dicalcium pyrophosphate (C2/m) by r2SCAN -> distance to the convex hull 21 meV atom⁻¹, atomisation energy per atom 5.78 eV per atom, density 2.94 g/cm^3; vs experiment: Ca2P2O7 (phase not stated): density = 3.09 g/cm³ (288 to 298 K)
Pu2NaK3O6 (C2/c) by r2SCAN -> mean atomic volume 16.4 Å^3/atom
Pm-3m cesium lead bromide (100) deposited on I-42m Cu2HgSiTe4(001) by r2SCAN+rVV10 -> work of separation W_sep 0.378 J/m^2, shortest interfacial contact distance 2.48 Å, interface dipole potential -0.0986 eV
bulk Janus 3R-molybdenum sulfoselenide, S self-interstitial (S_i), Δμ at the growth limit of lowest defect ΔHf by r2SCAN+rVV10 with HSE06 band edges -> formation energy for EF in the middle of the band gap 3.53 eV
Na4Sn4(C2O4)3F6 (P-1) by HSE06 -> theoretical VBM–CBM gap 3.35 eV
InAsF6 (R-3), conduction-band electrons by HSE06 + spin-orbit coupling -> S at carrier concentration 1e+18 cm⁻³ and T = 600 K -649 uV/K, S at carrier concentration 1e+19 cm⁻³ and T = 600 K -451 uV/K, S at carrier concentration 1e+20 cm⁻³ and T = 600 K -258 uV/K, S at carrier concentration 1e+21 cm⁻³ and T = 600 K -97 uV/K
VAl4O7 (Cmcm), T = 300 K by r2SCAN+U -> lattice thermal conductivity along the a axis 15 W/(m K), lattice thermal conductivity κl in the b direction 15 W/(m K), lattice thermal conductivity κl in the c direction 20 W/(m K)
SnHf4SiC2 (P-6m2) by r2SCAN -> plasma frequency 4.29 eV, root-mean-square Fermi velocity 6.31 ×10⁵ m/s, ρ0λ product 17.9 ×10⁻¹⁶ Ω m², plasma frequency along the direction where it is lowest 2.49 eV, maximum Drude plasma frequency 4.96 eV, ρλ product along the best axis 14.1 ×10⁻¹⁶ Ω m²
In2MgLa (Fm-3m) by r2SCAN -> mean atomic volume 26.8 Å^3/atom
niobium germanium carbide MAX phase (P63/mmc), lattice parameters set to Nb2AuC values by HSE06 -> DOS within ~0.2 eV of EF 0.402 states/eV per atom
Y2IrZn (P4/mmm) by HSE06 (remark: doubtful) -> Fermi-surface average of vF 5.505 10⁵ m/s
P6422 TaSi2(10-10) on P-3m1 AgScSe2(10-10) by r2SCAN+rVV10 with HSE06 band edges (remark: this method failed a lab check: a barrier's change between two metals on one substrate) -> barrier height ΦBn 0.74 eV, barrier height ΦBp 0.61 eV
Sn3AuBa (I4mm), (100) face, 7.5-Å-thick slab by r2SCAN+SOC -> workfunction 3.77 eV
tetragonal SnTiO3 by r2SCAN (remark: signs depend on the cell's orientation) -> piezo constant e15 -4.65 C/m², piezo constant e31 -1.16 C/m², piezo constant e33 -1.68 C/m²
In4Au2PdBa (R-3m) by r2SCAN -> stiffness matrix element C11 88.2 GPa, stiffness matrix element C12 60.5 GPa, stiffness matrix element C13 43.0 GPa, stiffness matrix element C33 46.6 GPa, stiffness matrix element C44 7.2 GPa, stiffness matrix element C14 5.8 GPa
CH10AlFN2O6P2 (Cmcm), substitutional S on the F site (S_F), at the chemical potentials of the host's decomposition phases by r2SCAN+rVV10 with HSE06 band edges -> formation energy for EF in the middle of the band gap 3.23 eV
ScGe (Pnma) by r2SCAN -> shear elastic modulus 69 GPa, elastic modulus 167 GPa
UCsSeS (R3m) by r2SCAN+rVV10 -> degree of spin polarization of the current 100 %
CrFeCs2S4 (Fddd) by r2SCAN+rVV10 -> stiffness matrix element C44 3.6 GPa, stiffness matrix element C55 2.7 GPa, stiffness matrix element C66 19.3 GPa
Pm-3m scandium fluoride (110) deposited on P63/mmc tungsten disulfide (0001) by r2SCAN+rVV10 -> work of separation W_sep 0.146 J/m^2, shortest interfacial contact distance 2.92 Å, interface dipole potential 0.380 eV
CeBa6O8 (Fm-3m) by r2SCAN -> maximum phonon frequency 507 cm⁻¹, mean phonon frequency 192 cm⁻¹, first-moment Debye temperature 369 K, maximum phonon gap 53 cm⁻¹, vibrational energy at 0 K 35.7 meV atom⁻¹, specific heat at constant volume at 298 K 0.313 J/(g K)
IrRhRuMo (Pmmm) by r2SCAN -> D(EF) 0.56 per eV per atom
InSbS (C2/m) by TASK -> hole eff. mass (directional harmonic avg.) 0.686 m0
WYO4 (C2) by r2SCAN+U -> mean Bader charge on yttrium atoms 2.29 e, mean Bader charge on tungsten atoms 2.80 e, mean Bader charge on oxygen atoms -1.27 e